DFT results

According to MACE-MPA-0 (machine-learned potential), triclinic AgCuIn2S4 [P1] has a transverse acoustic velocity vT in polycrystalline form of 1.902 km/s and a Debye temperature ΘD from the average sound velocity of 222.4 K.

At the DFT-LDA level, tetragonal NaAgZnSnS4 [I-4] shows a transverse acoustic velocity vT in polycrystalline form of 1.926 km/s and a Debye temperature ΘD from the average sound velocity of 228.2 K.

At the PET-MAD-S 1.6 (machine-learned potential) level, triclinic Y3Zr3Sb2As4 [P-1] shows a transverse acoustic velocity vT in polycrystalline form of 2.943 km/s and a Debye temperature ΘD from the average sound velocity of 338.1 K.

According to HSE06 hybrid DFT, tetragonal LaMn2Ga2 [I4/mmm] (remark: not the ground state) has a transverse acoustic velocity vT in polycrystalline form of 2.744 km/s and a Debye temperature ΘD from the average sound velocity of 324.6 K.

At the PET-OMat-S (machine-learned potential) level, orthorhombic Nb2V3Cr [Cmmm] shows a transverse acoustic velocity vT in polycrystalline form of 1.448 km/s and a Debye temperature ΘD from the average sound velocity of 200.1 K.

According to GGA-PBEsol, orthorhombic Ta3Nb3W4Mo4 [Amm2] (67% unlike-species pairs, Amm2 ordering) has a transverse acoustic velocity vT in polycrystalline form of 2.669 km/s and a Debye temperature ΘD from the average sound velocity of 351.2 K.

According to r2SCAN meta-GGA, orthorhombic Cs2Au2HfSe4 [C222] has a transverse acoustic velocity vT in polycrystalline form of 1.484 km/s and a Debye temperature ΘD from the average sound velocity of 156.3 K.

According to GGA-PBEsol, monoclinic GaAl3P3Sb [Cm] has a transverse acoustic velocity vT in polycrystalline form of 3.409 km/s and a Debye temperature ΘD from the average sound velocity of 401.2 K.